First-principles data

| Crystal | Space group | Functional | Result |
|---|---|---|---|
| ScInIrO6 | P-31c | r²SCAN | zz component of the Sc electric-field-gradient tensor in its principal axis system 1.82 ×10²¹ V/m²; (V_xx − V_yy)/V_zz at the Sc site 0.03; Sc quadrupolar coupling constant C_Q (absolute value) 9.68 MHz; highest ν_NQR(Sc) 2.07 MHz; zz component of the In electric-field-gradient tensor in its principal axis system 0.61 ×10²¹ V/m²; (V_xx − V_yy)/V_zz at the In site 0.47 |
| B33 PtHf | Cmcm, No. 63 | r²SCAN | zz component of the Hf electric-field-gradient tensor in its principal axis system 1.87 ×10²¹ V/m²; (V_xx − V_yy)/V_zz at the Hf site 0.73; Hf quadrupolar coupling constant C_Q (absolute value) 152 MHz; highest ν_NQR(Hf) 30.8 MHz |
| Ta3NbSn | C2/c | r²SCAN | zz component of the Nb electric-field-gradient tensor in its principal axis system -1.20 ×10²¹ V/m²; (V_xx − V_yy)/V_zz at the Nb site 0.20; Nb quadrupolar coupling constant C_Q (absolute value) 9.32 MHz; highest ν_NQR(Nb) 1.55 MHz |
| Cd4Pt | Im-3m, No. 229 | r²SCAN | zz component of the Pt electric-field-gradient tensor in its principal axis system 0.00 ×10²¹ V/m²; zz component of the Cd electric-field-gradient tensor in its principal axis system -26.9 ×10²¹ V/m²; (V_xx − V_yy)/V_zz at the Cd site 0.00 |
| FeCaN3 | Pmma, No. 51 | r²SCAN | zz component of the Fe electric-field-gradient tensor in its principal axis system 9.59 ×10²¹ V/m²; (V_xx − V_yy)/V_zz at the Fe site 0.81 |
| VTl2NaCl6 | C2/m, No. 12 | r2SCAN+U+rVV10 | zz component of the V electric-field-gradient tensor in its principal axis system 7.15 ×10²¹ V/m²; (V_xx − V_yy)/V_zz at the V site 0.71; V quadrupolar coupling constant C_Q (absolute value) 8.99 MHz; highest ν_NQR(V) 1.82 MHz |
| Ta2Ti2C3 | C2/m, No. 12 | r²SCAN | zz component of the Ti electric-field-gradient tensor in its principal axis system 1.81 ×10²¹ V/m²; (V_xx − V_yy)/V_zz at the Ti site 0.29; Ti quadrupolar coupling constant C_Q (absolute value) 10.8 MHz; highest ν_NQR(Ti) 2.30 MHz; zz component of the Ta electric-field-gradient tensor in its principal axis system -23.8 ×10²¹ V/m²; (V_xx − V_yy)/V_zz at the Ta site 0.17 |
| Au3Ba3P2 | Cmcm, No. 63 | r2SCAN+rVV10 | zz component of the P electric-field-gradient tensor in its principal axis system -5.26 ×10²¹ V/m² |
| V2Zr2C3 | C2/m, No. 12 | r²SCAN | zz component of the Zr electric-field-gradient tensor in its principal axis system -7.06 ×10²¹ V/m²; (V_xx − V_yy)/V_zz at the Zr site 0.94; Zr quadrupolar coupling constant C_Q (absolute value) 30.0 MHz; highest ν_NQR(Zr) 8.02 MHz; zz component of the V electric-field-gradient tensor in its principal axis system -4.84 ×10²¹ V/m²; (V_xx − V_yy)/V_zz at the V site 0.42 |
| Ti4SnC2Bi | P-6m2 | r²SCAN | zz component of the Sn electric-field-gradient tensor in its principal axis system -33.5 ×10²¹ V/m²; (V_xx − V_yy)/V_zz at the Sn site 0.00; zz component of the C electric-field-gradient tensor in its principal axis system 0.23 ×10²¹ V/m²; (V_xx − V_yy)/V_zz at the C site 0.00; zz component of the Bi electric-field-gradient tensor in its principal axis system -60.0 ×10²¹ V/m²; (V_xx − V_yy)/V_zz at the Bi site 0.00 |
| Ti3CrMg2S8 | R-3m, No. 166 | r²SCAN | zz component of the Mg electric-field-gradient tensor in its principal axis system 0.17 ×10²¹ V/m²; (V_xx − V_yy)/V_zz at the Mg site 0.00; Mg quadrupolar coupling constant C_Q (absolute value) 0.818 MHz; highest ν_NQR(Mg) 0.245 MHz; zz component of the Cr electric-field-gradient tensor in its principal axis system -0.80 ×10²¹ V/m²; (V_xx − V_yy)/V_zz at the Cr site 0.00 |
| SnRbCsTe3 | P-1, No. 2 | r2SCAN+rVV10 | zz component of the Cs electric-field-gradient tensor in its principal axis system -5.45 ×10²¹ V/m²; (V_xx − V_yy)/V_zz at the Cs site 0.87; Cs quadrupolar coupling constant C_Q (absolute value) 0.452 MHz; highest ν_NQR(Cs) 0.089 MHz; zz component of the Rb electric-field-gradient tensor in its principal axis system 1.44 ×10²¹ V/m²; (V_xx − V_yy)/V_zz at the Rb site 0.63 |
| Pd8Mn2S | P4/mmm, No. 123 | r²SCAN | zz component of the Mn electric-field-gradient tensor in its principal axis system -0.03 ×10²¹ V/m² |
| Tl2CaCeS4 | P2/m | r2SCAN+rVV10 | zz component of the Ca electric-field-gradient tensor in its principal axis system 1.05 ×10²¹ V/m²; (V_xx − V_yy)/V_zz at the Ca site 0.15; Ca quadrupolar coupling constant C_Q (absolute value) 1.04 MHz; highest ν_NQR(Ca) 0.222 MHz |
| C16H13NO2S | Cc, No. 9 | r2SCAN+rVV10 | zz component of the N electric-field-gradient tensor in its principal axis system -7.83 ×10²¹ V/m²; (V_xx − V_yy)/V_zz at the N site 0.24; N quadrupolar coupling constant C_Q (absolute value) 3.87 MHz; highest ν_NQR(N) 3.13 MHz; zz component of the S electric-field-gradient tensor in its principal axis system -23.2 ×10²¹ V/m²; (V_xx − V_yy)/V_zz at the S site 0.79 |
| potassium yttrium double sulfate (KY(SO4)2) | P-3, No. 147 | r²SCAN | zz component of the K electric-field-gradient tensor in its principal axis system 0.98 ×10²¹ V/m²; (V_xx − V_yy)/V_zz at the K site 0.00; K quadrupolar coupling constant C_Q (absolute value) 1.43 MHz; highest ν_NQR(K) 0.713 MHz; zz component of the Y electric-field-gradient tensor in its principal axis system -4.10 ×10²¹ V/m²; (V_xx − V_yy)/V_zz at the Y site 0.00 |